First-principles data

Crystal; Space group; Case; Functional; Remark; Result; measured
ZnNiGe2O6; C2/c; -; r2SCAN+U; -; "nearest-neighbour Ge–O distance 1.72 Å; nearest-neighbour Zn–O distance 1.99 Å; nearest-neighbour Ni–O distance 2.05 Å"; -
orthorhombic silver copper sulfide (010)/orthorhombic calcium stannate (010) stack; -; -; r2SCAN+rVV10 with HSE06 band edges; -; "ΔEv (AgCuS relative to CaSnO3) 2.52 eV; ΔEc (AgCuS relative to CaSnO3) -0.556 eV"; -
orthorhombic YCuS2(100)/M-GdNbO4(110) stack; -; -; r2SCAN+rVV10 with HSE06 band edges; 4f levels left out; "ΔEv (YCuS2 relative to GdNbO4) 2.79 eV; ΔEc (YCuS2 relative to GdNbO4) 0.254 eV"; -
Co7Ge3Si; P-6m2; -; DFT-HSE06; -; "DOS near EF (about ±0.4 eV) 0.206 states/eV per atom; DOS spin polarization near EF 0.59 %; maximum local spin moment 1.810 μB"; -
CaCo2Ga9; P6/mmm; -; DFT-r2SCAN; -; "average Bader volume per Ca atom 15.8 Å^3; average Bader volume per Co atom 13.2 Å^3; average Bader volume per Ga atom 17.6 Å^3"; -
SrSiP2; I-42d; -; r2SCAN + SOC; -; "Seebeck tensor component Saa at 900 K without doping 43 μV/K; Sc (undoped, 900 K) 414 μV/K"; -
ZrGeO4; I41/a; -1.5% biaxial strain in the (001) plane; PET-MAD-S 1.6 (machine-learned potential); -; lowest optical phonon frequency at Γ (imaginary shown as negative) 163.7 1/cm; -
thallium metaperiodate; I41/a; -; DFT-r2SCAN; -; "main component Vzz of the EFG tensor at Tl -0.82 ×10²¹ V/m²; Tl quadrupolar asymmetry parameter ηQ 0.00; main component Vzz of the EFG tensor at I 0.24 ×10²¹ V/m²; I quadrupolar asymmetry parameter ηQ 0.00; abs(CQ) for I 3.97 MHz; highest I NQR frequency 1.19 MHz"; -
BaLaAgS3; Pnma; calculated at 300 K; r2SCAN+rVV10; -; "median heat-carrier MFP 15 nm; median velocity of the phonons responsible for heat conduction 1.7 km/s; median relaxation time τ of the heat carriers 10 ps"; -
Cd2OSe; Pnma; calculated at 300 K; DFT-r2SCAN; -; "phonon thermal conductivity (κph) 1.2 W/(m·K); κL (isotopically pure) 1.2 W/(m·K); κL at 100 nm grain size 1.0 W/(m·K); thermal diffusivity of the lattice 0.64 mm²/s; volumetric heat capacity at constant volume 1.87 MJ/(m³ K); heat-capacity-weighted anharmonic phonon linewidth as a percentage of frequency 4.9"; -
K3Na3CoF8; R-3m; -; DFT-HSE06; -; computed minimum direct band gap 5.09 eV; -
K2Ca2AsP; P4mm; -; r2SCAN+rVV10; -; "K 3p orbital occupancy per atom 6.0; potassium 3p band centre (filled states only, valence band top at zero) -14.21 eV; As 4s orbital occupancy per atom 1.8; arsenic 4s band centre (filled states only, valence band top at zero) -8.63 eV; As 4p orbital occupancy per atom 4.9; arsenic 4p band centre (filled states only, valence band top at zero) -0.47 eV"; -
Ce4NS3Cl3(100) surface; Cmc21; Cl (out of CeSCl) termination above CeS (out of CeSCl) and Ce2NSCl; DFT-r2SCAN; -; "filled surface-state level above Ev 0.21 eV; scalar surface stress ½ Tr f (positive if tensile) 0.1 N/m"; -
NiC2N2SeS; Cm; +1.5% uniaxial strain along [010]; DFT-r2SCAN; -; net magnetization 0.29 μB per atom; -
Na2Mg2Si2O7; P-31m; -; PET-OMAD-S (machine-learned potential); -; lowest optical phonon frequency at Γ (imaginary shown as negative) -42.68 1/cm; -
C22H20CuN4O6; P-1; -; r2SCAN+rVV10; -; "C 2p orbital occupancy per atom 2.6; carbon 2p band centre (filled states only, valence band top at zero) -5.40 eV; O 2p orbital occupancy per atom 4.5; oxygen 2p band centre (filled states only, valence band top at zero) -4.10 eV"; -
4H-carborundum; -; B(Si)–O(i); DFT-HSE06; B_Si–O_i can rearrange into a lower defect; "complex binding energy (energy released on pairing) for B(Si)[−] + O(i)[+] -> (B(Si)-O(i))[0] 1.79 eV; complex binding energy (energy released on pairing) for B(Si)[−] + O(i)[0] -> (B(Si)-O(i))[−] 1.15 eV"; -
BaMg2Cu; Cmcm; (130) surface; DFT-r2SCAN; -; specific surface energy 0.63 J/m²; -
Ba2SnOF6; Cc; n-type carriers; r2SCAN + SOC; -; "thermopower at 600 K for a doping level of 1e+18 cm⁻³ -539 μV/K; thermopower at 600 K for a doping level of 1e+19 cm⁻³ -342 μV/K; thermopower at 600 K for a doping level of 1e+20 cm⁻³ -160 μV/K; thermopower at 600 K for a doping level of 1e+21 cm⁻³ -49 μV/K"; -
wittichenite-type Cu3SbS3; -; -; DFT-HSE06; -; computed band gap Eg 1.98 eV; Cu3SbS3 (phase not stated): band gap = 1.83 eV (approximate value)
Al2BAs3; I-4m2; lattice parameters set to Al2BP3 values; DFT-PBEsol; -; computed Eg (direct) 0.626 eV; -
Pb substituting for Ge or Si at the Si0.5Ge0.5/Si(001) heterointerface; -; 2D concentration of 1.69×10¹⁴ atoms per cm²; DFT-r2SCAN; the alloy is an ordered stand-in; "segregation energy relative to bulk silicon -0.05 eV; segregation energy from bulk Si0.5Ge0.5 -0.01 eV; partition energy in Si0.5Ge0.5 relative to Si -0.04 eV; band offset shift (Si0.5Ge0.5 − Si) -0.01 eV"; -
Hf4NbC5; I4/m; -; DFT-r2SCAN; -; "unscreened Drude plasma energy 4.71 eV; first (lowest) plasmon energy 16.82 eV; total solar absorptance of an opaque surface 54 %; daylight transmittance of a 10 nm film 33 %; spectral extent of optical hyperbolicity 0.00 eV; mean imaginary dielectric constant ε₂ due to interband transitions at wavelengths of 800 to 2500 nm 9.5"; -
Pd7Se2; P21/c; Pd–Se exchange defect, charge: 0; DFT-r2SCAN; -; site-exchange energy for two neighboring atoms 1.31 eV; -
Li4NiRuO6; C2; -; r2SCAN+U; -; "elastic stiffness C44 54.5 GPa; elastic stiffness C55 56.2 GPa; elastic stiffness C66 84.4 GPa; elastic stiffness C15 17.9 GPa; elastic stiffness C25 -11.9 GPa; elastic stiffness C35 4.0 GPa"; -
magnetite (ferrosoferric oxide); -; -; r2SCAN+rVV10; -; net magnetization 2.00 μB per atom; saturation moment per atom = 0.586 μB (approximate)
VSbO4; I41md; (100) surface, ending in O over VSbO2, from the bulk band edges; DFT-HSE06; -; surface ionization potential (IP) 6.56 eV; -
Sr2Rh4InGa3; P-4m2; -; DFT-r2SCAN; -; "ε2 at 3 eV excluding the intraband (Drude) term 8.5; ε2 at 5 eV excluding the intraband (Drude) term 3.6"; -
Cs2HfSe3; Cmcm; -; AM05; -; V/N 37.1 Å³ per atom; -
H2Cd2O3; P-3m1; -; PBEsol+D3(BJ); -; V/N 10.6 Å³ per atom; -
K2CdCr2O8·2H2O(001) surface; P-1; H termination above 2 O, from the bulk band edges; DFT-r2SCAN; -; E_vac − E_CBM 4.35 eV; -
NaCa2SbO; P4/mmm; -; DFT-r2SCAN; -; "DOS effective mass md* of the conduction band 0.27 m₀; effective density of states in the conduction band at room temperature 3.5e+18 cm^-3; energy difference between the first and second conduction bands 1.32 eV; effective mass (holes) 0.28 m₀; valence-band density-of-states effective mass 0.50 m₀; NV (300 K) 8.8e+18 cm^-3"; -